Calculated properties

We ran r2SCAN+rVV10 on a film of GdFeO3-type SrRuO3(010) on tetragonal TiAl(110) and found that its separation work is 5.40 J m⁻², its d_min (film–substrate) is 1.80 angstrom and its V_CPD is 0.717 eV.
When a film of B1 LiF(100) on tetragonal MgF2(110) is calculated with r2SCAN+rVV10, the separation work is 0.627 J m⁻², the d_min (film–substrate) is 1.85 angstrom and the interface dipole Δ is -2.23 eV.